DFT results

* CsNaS (P4/nmm), electrons: HSE06 + SOC Seebeck coefficient α for a doping density of 1e+18/cm³ at 900 K -611 uV/K, Seebeck coefficient α for a doping density of 1e+19/cm³ at 900 K -414 uV/K, Seebeck coefficient α for a doping density of 1e+20/cm³ at 900 K -226 uV/K, Seebeck coefficient α for a doping density of 1e+21/cm³ at 900 K -70 uV/K
* Ba3(AsO4)2 (R-3m), electrons: r2SCAN + SOC Seebeck coefficient α for a doping density of 1e+18/cm³ at 900 K -530 uV/K, Seebeck coefficient α for a doping density of 1e+19/cm³ at 900 K -334 uV/K, Seebeck coefficient α for a doping density of 1e+20/cm³ at 900 K -153 uV/K